{"formula": "CuMnScSi2", "sg": "I-4m2", "xc": "r2SCAN + SOC", "magnetocrystalline anisotropy K [MJ/m³]": -0.38, "MAE [meV per magnetic atom]": -0.18, "net spin magnetization [T]": 0.52}
{"formula": "MnCoCuGe2", "sg": "Pmma", "xc": "r2SCAN + SOC", "magnetocrystalline anisotropy K [MJ/m³]": 0.54, "MAE [meV per magnetic atom]": 0.23}
{"formula": "hexagonal close-packed Pd", "xc": "r2SCAN + SOC", "magnetocrystalline anisotropy K [MJ/m³]": -3.14, "MAE [meV per magnetic atom]": -0.29, "net spin magnetization [T]": 0.35}
{"formula": "PtIrRhFe", "sg": "Pmmm", "xc": "r2SCAN + SOC", "magnetocrystalline anisotropy K [MJ/m³]": 5.18, "MAE [meV per magnetic atom]": 1.8}
{"formula": "Co4Ti5Zr", "sg": "P4/mmm", "xc": "r2SCAN + SOC", "magnetocrystalline anisotropy K [MJ/m³]": -0.045, "MAE [meV per magnetic atom]": -0.010, "net spin magnetization [T]": 0.27}
{"formula": "CoZnAc2O6", "sg": "Fm-3m", "xc": "r2SCAN + SOC", "magnetocrystalline anisotropy K [MJ/m³]": 0.21, "MAE [meV per magnetic atom]": 0.16}
{"formula": "Ni9Mg2Ca", "sg": "R-3m", "xc": "r2SCAN + SOC", "magnetocrystalline anisotropy K [MJ/m³]": 0.24, "MAE [meV per magnetic atom]": 0.026, "anisotropy field [T]": 2.2, "magnetic hardness parameter κ": 2.01, "theoretical maximum energy product [kJ/m³]": 15, "net spin magnetization [T]": 0.27}
{"formula": "Pd12Mn3W", "sg": "P4/mmm", "xc": "r2SCAN + SOC", "magnetocrystalline anisotropy K [MJ/m³]": 0.60, "MAE [meV per magnetic atom]": 0.30, "anisotropy field [T]": 2.2, "magnetic hardness parameter κ": 1.25, "theoretical maximum energy product [kJ/m³]": 97, "net spin magnetization [T]": 0.70}
{"formula": "Cs3Mo2Br9", "sg": "P63/mmc", "xc": "r2SCAN + SOC", "magnetocrystalline anisotropy K [MJ/m³]": 0.0090}
{"formula": "Fe8MgY3", "sg": "R3m", "xc": "r2SCAN + SOC", "magnetocrystalline anisotropy K [MJ/m³]": -0.059, "MAE [meV per magnetic atom]": -0.0089, "net spin magnetization [T]": 0.99}
{"formula": "Pb3MnBr8", "sg": "C222", "xc": "r2SCAN + SOC", "magnetocrystalline anisotropy K [MJ/m³]": 0.0018, "MAE [meV per magnetic atom]": 0.0046, "net spin magnetization [T]": 0.14}
{"formula": "VCa3I8", "sg": "R-3m", "xc": "r2SCAN + SOC", "magnetocrystalline anisotropy K [MJ/m³]": 0.0093, "MAE [meV per magnetic atom]": 0.027}
{"formula": "Ir2FeTa", "sg": "P4/mmm", "xc": "r2SCAN + SOC", "magnetocrystalline anisotropy K [MJ/m³]": 5.05, "MAE [meV per magnetic atom]": 1.8}
{"formula": "Pd3Fe", "sg": "Pmmn", "xc": "r2SCAN + SOC", "magnetocrystalline anisotropy K [MJ/m³]": 0.58, "MAE [meV per magnetic atom]": 0.21, "anisotropy field [T]": 1.7, "magnetic hardness parameter κ": 1.00, "theoretical maximum energy product [kJ/m³]": 146, "net spin magnetization [T]": 0.86, "experiment": "Pd3Fe (Cu3Au type, Pm-3m): saturation moment per atom = 1.1 μB (atomically ordered, low temperature)"}
{"formula": "Co5TaTi4", "sg": "P4/mmm", "xc": "r2SCAN + SOC", "magnetocrystalline anisotropy K [MJ/m³]": -1.00, "net spin magnetization [T]": 0.47}
{"formula": "ZnCo3Zr2", "sg": "R-3m", "xc": "r2SCAN + SOC", "magnetocrystalline anisotropy K [MJ/m³]": -1.69, "MAE [meV per magnetic atom]": -0.31, "net spin magnetization [T]": 0.49}
{"formula": "Rh4Fe3Mg", "sg": "R-3m", "xc": "r2SCAN + SOC", "magnetocrystalline anisotropy K [MJ/m³]": 0.40, "MAE [meV per magnetic atom]": 0.090, "anisotropy field [T]": 0.68, "magnetic hardness parameter κ": 0.48, "theoretical maximum energy product [kJ/m³]": 424, "net spin magnetization [T]": 1.46}
{"formula": "Al9Fe2Sr", "sg": "P6/mmm", "xc": "r2SCAN + SOC", "magnetocrystalline anisotropy K [MJ/m³]": 0.068, "MAE [meV per magnetic atom]": 0.045}
{"formula": "SnPt5Mn", "sg": "P4/mmm", "xc": "r2SCAN + SOC", "magnetocrystalline anisotropy K [MJ/m³]": 1.94, "MAE [meV per magnetic atom]": 1.4, "anisotropy field [T]": 11, "magnetic hardness parameter κ": 3.61, "theoretical maximum energy product [kJ/m³]": 37, "net spin magnetization [T]": 0.43}
{"formula": "MnLiKO2", "sg": "C2/m", "xc": "r2SCAN + SOC", "magnetocrystalline anisotropy K [MJ/m³]": 0.091, "MAE [meV per magnetic atom]": 0.038}
{"formula": "CoFeMn6", "sg": "P4/mmm", "xc": "r2SCAN + SOC", "magnetocrystalline anisotropy K [MJ/m³]": 0.86, "MAE [meV per magnetic atom]": 0.068, "anisotropy field [T]": 2.1, "magnetic hardness parameter κ": 1.03, "theoretical maximum energy product [kJ/m³]": 202, "net spin magnetization [T]": 1.01}
{"formula": "alpha-MnNaO2", "sg": "C2/m", "xc": "r2SCAN + SOC", "magnetocrystalline anisotropy K [MJ/m³]": 2.26, "MAE [meV per magnetic atom]": 0.61}
{"formula": "Ni3Pt", "sg": "Pmmm", "xc": "r2SCAN + SOC", "magnetocrystalline anisotropy K [MJ/m³]": 4.40, "MAE [meV per magnetic atom]": 0.44, "anisotropy field [T]": 16, "magnetic hardness parameter κ": 3.44, "theoretical maximum energy product [kJ/m³]": 93, "net spin magnetization [T]": 0.68, "experiment": "Ni0.75Pt0.25 (alloy): saturation moment per atom = 0.44 μB"}